Simulation summary

platinum hafnium iridium oxide (PtHfIrO6) in Pmn2_1 by DFT-r2SCAN => crystallographic density D_x 10.83 g cm⁻³, E_hull (compound itself excluded from the hull) 25 meV atom⁻¹, cohesive energy per atom 5.79 eV atom⁻¹, N(E_F) 0.16 per eV per atom